{"formula": "monoclinic SnSi₂O₆", "sg": "#5", "xc": "PET-OMAD-S (machine-learned potential)", "unit cell volume (18 atoms) [Å³]": 255.0}
{"formula": "monoclinic Y₆Al₂CrN₃", "sg": "#12", "xc": "HSEsol", "remark": "not the ground state", "unit cell volume (Z = 2) [Å³]": 473.9, "volume per atom [Å³]": 19.74}